Task: estimate the r2SCAN result for SnCaSr (Pnma).
Answer: bulk over shear modulus 1.49, longitudinal sound speed 3.96 km/s, transverse sound speed 2.36 km/s, mean sound speed 2.61 km/s, Debye temperature 238 K and minimum lattice thermal conductivity 0.45 W/(m K)

Task: estimate the r2SCAN result for In2Ba3TeO9 (Immm).
Answer: bulk over shear modulus 1.77, longitudinal sound speed 5.81 km/s, transverse sound speed 3.29 km/s, mean sound speed 3.66 km/s, Debye temperature 447 K and minimum lattice thermal conductivity 1.2 W/(m K)

Task: estimate the r2SCAN result for Ga3ZnY4 (Pmm2) (remark: metallic, and in good metals electrons carry most of the heat).
Answer: bulk over shear modulus 1.68, longitudinal sound speed 4.76 km/s, transverse sound speed 2.74 km/s, mean sound speed 3.04 km/s, Debye temperature 315 K and minimum lattice thermal conductivity 0.69 W/(m K)

Task: estimate the r2SCAN result for SrFeGa3 (Pm-3m) (remark: metallic, and in good metals electrons carry most of the heat).
Answer: bulk over shear modulus 1.88, longitudinal sound speed 4.42 km/s, transverse sound speed 2.47 km/s, mean sound speed 2.75 km/s, Debye temperature 301 K and minimum lattice thermal conductivity 0.70 W/(m K)

Task: estimate the r2SCAN result for Cu6PdNi (P4/mmm) (remark: metallic, and in good metals electrons carry most of the heat).
Answer: bulk over shear modulus 3.20, longitudinal sound speed 5.05 km/s, transverse sound speed 2.37 km/s, mean sound speed 2.67 km/s, Debye temperature 349 K and minimum lattice thermal conductivity 1.1 W/(m K)

Task: estimate the r2SCAN result for Sn4Zn3MgCa2 (P-4m2) (remark: metallic, and in good metals electrons carry most of the heat).
Answer: bulk over shear modulus 2.22, longitudinal sound speed 3.99 km/s, transverse sound speed 2.12 km/s, mean sound speed 2.36 km/s, Debye temperature 244 K and minimum lattice thermal conductivity 0.55 W/(m K)

Q: What does r²SCAN+rVV10 give for MoTa2SeS5 (Cm) (remark: metallic, and in good metals electrons carry most of the heat)?
A: The bulk over shear modulus is 1.56, the longitudinal sound speed is 3.85 km/s, the transverse sound speed is 2.26 km/s, the mean sound speed is 2.51 km/s, the Debye temperature is 278 K and the minimum lattice thermal conductivity is 0.64 W/(m K).

Q: What does r2SCAN give for PtRhW2 (P4/mmm) (remark: metallic, and in good metals electrons carry most of the heat)?
A: The bulk over shear modulus is 1.89, the longitudinal sound speed is 5.43 km/s, the transverse sound speed is 3.03 km/s, the mean sound speed is 3.37 km/s, the Debye temperature is 407 K and the minimum lattice thermal conductivity is 1.1 W/(m K).

Q: What does r2SCAN give for ErS2 (P21/c)?
A: The bulk over shear modulus is 1.77, the longitudinal sound speed is 4.91 km/s, the transverse sound speed is 2.78 km/s, the mean sound speed is 3.10 km/s, the Debye temperature is 342 K and the minimum lattice thermal conductivity is 0.80 W/(m K).

Q: What does r²SCAN+rVV10 give for TiBa4Sb4 (P42/nmc)?
A: The bulk over shear modulus is 2.11, the longitudinal sound speed is 3.34 km/s, the transverse sound speed is 1.80 km/s, the mean sound speed is 2.01 km/s, the Debye temperature is 175 K and the minimum lattice thermal conductivity is 0.33 W/(m K).

Q: What does r2SCAN give for NiP4 (C2/m) (remark: metallic, and in good metals electrons carry most of the heat)?
A: The bulk over shear modulus is 3.93, the longitudinal sound speed is 6.15 km/s, the transverse sound speed is 2.68 km/s, the mean sound speed is 3.03 km/s, the Debye temperature is 361 K and the minimum lattice thermal conductivity is 1.0 W/(m K).

Q: What does r²SCAN+U give for MnZnMg14O16 (Pmmm)?
A: The bulk over shear modulus is 1.35, the longitudinal sound speed is 9.20 km/s, the transverse sound speed is 5.61 km/s, the mean sound speed is 6.20 km/s, the Debye temperature is 873 K and the minimum lattice thermal conductivity is 2.5 W/(m K).